compound	symmetry	case	theory	remark	result
BaAuGa2Ge	I4mm	-	r2SCAN	-	interband ε2 (0.5 eV) 47; interband ε2 (0.75 eV) 39; interband ε2 (1 eV) 22; interband ε2 (1.25 eV) 18; interband ε2 (1.5 eV) 13; interband ε2 (2 eV) 25
zinc-blende AlAs	F-43m	O on As's site next to a vacancy of Al	HSE06	shallow levels aren't counted	highest stable charge 1 e; lowest stable charge -2 e